DFT results

compound & space group & method & result \\
\hline
SrNiZnAl$_2$ & #107 & optB88-vdW & cell volume 194.9 Å³; number of formula units Z 2 \\
TiW$_2$MoS$_8$ & #156 & GFN1-xTB (tight binding) & cell volume (Z = 1) 204.8 Å³ \\
ErFe6Al6 & Immm & r2SCAN meta-GGA & cell volume 365.6 Å³; number of formula units Z 2; volume per atom 14.06 Å³ \\
Cs$_3$RhF$_6$ & #148 & HSE06 hybrid DFT & cell volume (hexagonal axes, Z = 3) 652.2 Å³ \\
ScZnGa$_2$ & #123 & r2SCAN meta-GGA & cell volume 65.96 Å³; number of atoms in the cell 4 \\
CaVF5 & C2/c & r2SCAN meta-GGA & cell volume 405.2 Å³; number of formula units Z 4 \\
YScInN$_3$ & #107 & GGA-PBEsol & cell volume 153.0 Å³; number of formula units Z 2; volume per atom 12.75 Å³ \\
Zn$_2$Cd$_2$S$_3$Se & #25 & PET-OMat-S (machine-learned potential) & cell volume 191.0 Å³; number of formula units Z 1 \\
AgAsSe$_3$ & #14 & r2SCAN+rVV10 & cell volume 507.8 Å³; number of formula units Z 4 \\
Li$_4$YSbO$_6$ & #5 & GGA-PBEsol & cell volume 245.6 Å³; number of atoms in the cell 24 \\
ordered Ca$_{0.25}$Ba$_{0.75}$ & #225 & r2SCAN meta-GGA & cell volume 940.7 Å³; number of atoms in the cell 16 \\
NbOs$_3$ & #221 & optB88-vdW & cell volume (4 atoms) 60.46 Å³ \\
hexagonal lithium iodate & - & RPBE & cell volume 160.4 Å³; number of formula units Z 2 \\
La$_2$Pt$_4$Al$_3$Si & #115 & r2SCAN meta-GGA & cell volume 191.8 Å³; number of formula units Z 1 \\
MoPI & #187 & rev-vdW-DF2 & cell volume (Z = 2) 124.1 Å³ \\
Li8Be4Sn3Ge & P-43m & HSE06 hybrid DFT & cell volume 224.7 Å³; number of formula units Z 1; volume per atom 14.04 Å³ \\